Simulation summary

* TiNbRu2 (P4/mmm, no. 123): DFT-HSE06 unit cell volume 59.56 Å³, number of formula units Z 1
* Co3Ni (P-6m2, no. 187): PET-OMat-S (machine-learned potential) cell volume V 43.13 Å³, number of formula units Z 1
* Na2B8O13 (P2_1/c, no. 14): DFT-HSE06 cell volume V 1002 Å³, number of atoms in the cell 92
* RbAl9Ti2O18 (P-3m1, no. 164): DFT-r2SCAN volume of the unit cell (Z = 1) 360.9 Å³